Simulation summary

Formula; Space group; Case; Theory; Result; measured
La3Y13O24; C2; -; r2SCAN shifted to the HSE06 gap; "n_∞ 1.90; electronic part of the relative permittivity (ε_el) 3.62; n(589 nm) 1.93; static electronic birefringence 0.004; birefringence at a wavelength of 589 nm 0.004; Abbe number 42"; -
Ca2Mg2Cu3; C2/m; -; r2SCAN meta-GGA; N(E_F) 0.48 per eV per atom; -
InAlP (In content 62.5%)/In0.5625Al0.0625Ga0.375P heterostructure (substrate: AlAs0.625Sb0.375(001)); -; -; HSE06+SOC; "conduction-band edge of the second layer above that of the first layer -0.297 eV; valence-band edge of the first layer above that of the second layer -0.193 eV; calculated band gap E_g of the first layer 2.008 eV; calculated band gap E_g of the second layer 1.518 eV"; -
P-3m1 ZrSe2(0001) on P63/mmc MoS2(0001); -; -; r2SCAN+rVV10; "work of separation 0.30 J/m^2; shortest interfacial contact distance 3.41 Å; potential step due to the interface dipole 0.07 eV"; -
Mn2CrAl; P4/mmm; -; r2SCAN meta-GGA; "reflectance at 450 nm 48 %; reflectance at 550 nm 47 %; reflectance at 633 nm 47 %; reflectance at 650 nm 47 %"; -
WNi4P16; C2/c; (100) surface, ending in P over P and 2 Ni and, on the other side, ending in 2 P over P; r2SCAN meta-GGA; "averaged surface energy E_surf 0.81 J/m^2; directionally averaged mean tensile surface stress f 2.5 N/m"; -
Sc2Se2S; C2/m; p-type conduction; HSE06+SOC; maximum PF/τ at 900 K with a Seebeck coefficient of at least 100 μV/K in magnitude 27 ×10¹⁰ W/(m K² s); -
CuHg2GaSe4; Aem2; -; mBEEF; calculated VBM–CBM gap 0.00 eV; -
K2SnAs2S6; P-3; at 600 K; r2SCAN+rVV10; "lattice contribution to the thermal conductivity 0.88 W m⁻¹ K⁻¹; κ_L (isotopically pure) 0.88 W m⁻¹ K⁻¹; phonon thermal conductivity κ_ph in grains of size 100 nm 0.79 W m⁻¹ K⁻¹; phononic thermal diffusivity 0.54 mm²/s; volumetric heat capacity at constant volume 1.61 MJ/(m³ K); mode-heat-capacity-weighted average anharmonic linewidth as a percentage of frequency 7.5"; -
Bi3InS6; R3m; p-type conduction; HSE06+SOC; "S (900 K, doping 1e+19 cm⁻³) 441 uV/K; S (900 K, doping 1e+20 cm⁻³) 262 uV/K; S (900 K, doping 1e+21 cm⁻³) 143 uV/K"; -
BaPtCl6; C2/c; interstitial H; HSE06 hybrid DFT; "donor level (+/0) above E_v 2.16 eV; donor level (+/0) below E_c 0.94 eV; acceptor level (0/-) above E_v 2.59 eV; acceptor level (0/-) below E_c 0.51 eV"; -
TiNb15; Pm-3m; -; r2SCAN meta-GGA; N(E_F) 1.43 per eV per atom; -
Na2CeSbS4; P2/m; -; HSE06 hybrid DFT; calculated smallest direct band-gap energy E_g,dir 2.13 eV; -
TaCo6Zn5; Cmmm; -; r2SCAN meta-GGA; cell volume per atom 12.2 Å³/atom; -
Sr2NiRh; R3m; -; r2SCAN+rVV10; "4d-projected local density of states at the Fermi level per eV per strontium atom 0.45; 3d-projected local density of states at the Fermi level per eV per nickel atom 1.69; 4d-projected local density of states at the Fermi level per eV per rhodium atom 1.38"; -
WC-type NbN; -; -3% biaxial strain in the (10-10) plane, other dimensions held; DFT (PBEsol); resistivity ρ at 300 K 19.0 μΩ cm; unstrained NbN (phase not stated): resistivity = 78 μΩ cm